* In₂TeO₆ (P321): r²SCAN (remark: signs depend on the cell's orientation) nonlinear optical coefficient d11 -0.27 pm/V
* Sc₄OsCl₄ (C2/c): r²SCAN shear modulus 30 GPa, elastic modulus (E) 77 GPa
* a-Ti₀.₆₅Bi₀.₂Pb₀.₁₅O₁.₇₅: r2SCAN+rVV10 (remark: a learned potential made the glass; this method failed its lab check; its conductivities tend to be low) AF thermal conductivity at 600 K 0.893 W/m·K
* Cu₂HgSnSeS₃(1 1 0) (Cm): r²SCAN surface formation energy 0.40 J m-2
* YNi₂Al₂ (I4/mmm): r²SCAN 4d-projected local density of states at the Fermi level per eV per yttrium atom 0.76, 3d-projected local density of states at the Fermi level per eV per nickel atom 0.55, 3p-projected local density of states at the Fermi level per eV per aluminum atom 0.48
* Y2RePt3Si4 (P-4m2), +4.5% biaxial strain in the (001) plane: r2SCAN+SOC density of states within about 0.2 eV of the Fermi energy 0.376 states/eV per atom, strain energy per atom 52.69 meV atom⁻¹, average in-plane normal stress (+ tensile, − compressive) 10.61 GPa
* C₆H₃F₃ (C2/c): r2SCAN+rVV10 formation energy per atom -0.50 eV per atom
* V₂ZnN(112̄0) (R3̄m), film 8.6 angstroms in thickness: LDA work function 4.12 eV